Computed values

crystal & space group & case & method & remark & result \\
\hline
monoclinic Tl2In3I5 & C2/m & - & HSE06 & - & calculated band gap Eg 1.86 eV \\
orthorhombic ScOCl(001) surface & Pmmn & Cl termination above Sc, from the bulk band edges & r2SCAN+rVV10 & - & surface ionization potential 8.66 eV \\
orthorhombic Sc3CBi & Cmmm & - & r2SCAN & - & formation energy from the elements -0.77 eV atom⁻¹ \\
tetragonal Ca2Ir4CuGe3 & P-4m2 & - & r2SCAN & metallic, and in good metals electrons carry most of the heat & ratio of bulk to shear moduli (K/G) 3.05; P-wave velocity VP 4.52 km s⁻¹; transverse speed of sound 2.16 km s⁻¹; mean sound velocity vm 2.43 km s⁻¹; Debye temp. 278 K; minimum lattice thermal conductivity κ_min 0.73 W m⁻¹ K⁻¹ \\
1L ZrS2 in contact with Pd(110) & - & - & r2SCAN+rVV10 & - & energy per unit area to separate the interface into unrelaxed slabs 1.77 J/m2; height of the monolayer above the substrate surface 1.79 Å; WF of the contact 4.86 eV; vacuum level change (sheet-covered minus bare surface) 0.545 eV \\
orthorhombic BeGeN2 & Pna2_1 & Li_Be & HSE06 & further charges may be stable & trap level Et − Ev (0/-) 0.44 eV; trap depth Ec − Et (0/-) 4.58 eV \\
hexagonal ScTiZr6 & P-6m2 & - & PET-OMat-S (machine-learned potential) & - & atomic volume 22.6 Å^3/atom \\
Hf4ZrSSe9 & P3m1 & - & rVV10 & - & calculated widest band gap in the vicinity of the Fermi level 0.400 eV; calculated HOMO-LUMO gap 0.400 eV \\